DFT results

MgP₂Si in Pna2₁, P antisite on the Si site by r²SCAN with HSE06 band edges (remark: further charges may be stable) => zero-phonon line for hole capture in charge state -1 1.76 eV, E_rel (h⁺ capture at q = -1) 0.98 eV, mean energy of the phonons coupled to hole capture by a centre of charge -1 15 meV, lower bound to the Huang-Rhys S factor for hole capture at a centre in charge state -1 64.2, classical barrier ΔE_b for non-radiative hole capture in the -1 charge state 0.16 eV, peak emission energy E_em for hole capture at charge -1 (if radiative) 0.78 eV
FeKO₈S₂ in P3̄ by r²SCAN+U => S–O nearest-neighbor distance 1.45 Å, Fe–O nearest-neighbor distance 2.00 Å, K–O nearest-neighbor distance 2.91 Å